Computed values

| formula | theory | remark | result |
|---|---|---|---|
| Ag (111)/RuB$_{2}$ (210) | r2SCAN+rVV10 | - | ideal work of separation 2.44 J m-2; work of adhesion (limited to the metal's work of cohesion) 2.44 J m-2; Young contact angle θ$_{Y}$ 14 °; interfacial separation 1.50 Å |
| cubic ScPt$_{3}$ (100)/rhombohedral Th$_{3}$N$_{4}$ (0001) interface | r2SCAN+rVV10 | this method failed a lab check: work of separation | ideal work of separation 2.00 J m-2 |
| R-3 CaMgC2O6(10-11) on R-3 ZnPtF6(01-12) | r2SCAN+rVV10 | - | ideal work of separation 0.69 J m-2; shortest distance across the interface 1.97 Å; interface dipole barrier -1.76 eV |
| hexagonal PtSn (10$\bar{1}$1)/rhombohedral Bi (0001) interface | r2SCAN+rVV10 | - | ideal work of separation 1.39 J m-2; shortest distance across the interface 2.73 Å; work function of PtSn minus that of Bi 0.765 eV |
| tetragonal TiAl$_{3}$ (112)/rhombohedral Sb$_{2}$Te$_{2}$Se (0001) interface | r2SCAN+rVV10 | this method failed a lab check: work of separation | ideal work of separation 0.755 J m-2 |
| orthorhombic BaZnOS (011)/rhombohedral InSe (0001) interface | r2SCAN+rVV10 | - | ideal work of separation 0.325 J m-2; shortest distance across the interface 3.47 Å; interface dipole barrier -0.183 eV |
| tetragonal LiOH (001)/rhombohedral RbLaO$_{2}$ (10$\bar{1}$4) interface | r2SCAN+rVV10 | - | ideal work of separation 0.601 J m-2; shortest distance across the interface 1.57 Å; interface dipole barrier -1.16 eV |
| hexagonal ZnS (10$\bar{1}$0) [4H polytype]/orthorhombic SrH$_{2}$ (001) interface | r2SCAN+rVV10 | - | ideal work of separation 1.13 J m-2; shortest distance across the interface 1.66 Å; interface dipole barrier 2.60 eV |
| tetragonal CaO$_{2}$ (001)/tetragonal BiOI (001) interface | r2SCAN+rVV10 | - | ideal work of separation 0.280 J m-2; shortest distance across the interface 3.12 Å; interface dipole barrier -0.0813 eV |
| cubic BaF$_{2}$ (110)/tetragonal Ba$_{2}$ZrO$_{4}$ (001) interface | r2SCAN+rVV10 | - | ideal work of separation 0.926 J m-2; shortest distance across the interface 2.61 Å; interface dipole barrier 0.0163 eV |
| hexagonal BeO (11$\bar{2}$0)/hexagonal CdSe (10$\bar{1}$0) interface | r2SCAN+rVV10 | - | ideal work of separation 0.27 J m-2; shortest distance across the interface 2.40 Å; interface dipole barrier -0.39 eV |
| P63mc CdSe(11-20) on I-42d SiO2(100), fit 2 | r2SCAN+rVV10 | - | ideal work of separation 0.310 J m-2; shortest distance across the interface 2.19 Å; interface dipole barrier -0.318 eV |